At the SOGGA level, Ni₃Sn [I4/mmm, #139] shows a min. optical phonon freq. at Γ (imag. as negative) of 165.9 1/cm.

At the HISS level, GeS₂ [I4̄2d, #122] (-1.5% equibiaxial strain in (001)) shows a min. optical phonon freq. at Γ (imag. as negative) of 105.1 1/cm.

According to PET-OMat-S (machine-learned potential), CaCuGe [P4/nmm, #129] has a min. optical phonon freq. at Γ (imag. as negative) of 64.16 1/cm.

At the MACE-MPA-0 (machine-learned potential) level, NaAgCaSnS₄ [I4̄, #82] shows a min. optical phonon freq. at Γ (imag. as negative) of 53.59 1/cm.

According to HSE12s, LuRuSn [P4/nmm, #129] has a min. optical phonon freq. at Γ (imag. as negative) of 81.70 1/cm.

According to DFT-r2SCAN, Hf2SnGeO8 [Cmm2] has a min. optical phonon freq. at Γ (imag. as negative) of 92.57 1/cm, a mean κ_lat (T = 300 K) of 13.24 W/(m·K) and an average lattice thermal conductivity of the isotopically pure crystal at room temperature of 13.37 W/(m·K).

According to DFT-PBEsol, TaNb₂W₄Cu [R3̄m, #166] has a min. optical phonon freq. at Γ (imag. as negative) of 100.5 1/cm.

At the DFT-PBEsol level, ε-TiO (+3% equibiaxial strain in (0001)) shows a min. optical phonon freq. at Γ (imag. as negative) of 246.8 1/cm.

At the DFT-PBEsol level, Sc₂InN₃ [P3̄m1, #164] (uniaxial strain ε = +0.5% along [0001]) shows a min. optical phonon freq. at Γ (imag. as negative) of 117.5 1/cm, a mean κ_lat (T = 300 K) of 12.29 W/(m·K), an in-plane (⊥ c) lattice thermal conductivity at room temperature of 13.57 W/(m·K), a κ_L,c(300 K) of 9.728 W/(m·K) and an average lattice thermal conductivity of the isotopically pure crystal at room temperature of 12.30 W/(m·K).

According to DFT-r2SCAN, SnPb5Si2 [Amm2] has a min. optical phonon freq. at Γ (imag. as negative) of 14.25 1/cm.

According to DFT-r2SCAN, K₂CdGeCl₆ [R3, #146] has a min. optical phonon freq. at Γ (imag. as negative) of 16.48 1/cm.

According to DFT-PBEsol, ScNbV₂P₂ [I4mm, #107] has a min. optical phonon freq. at Γ (imag. as negative) of 151.9 1/cm.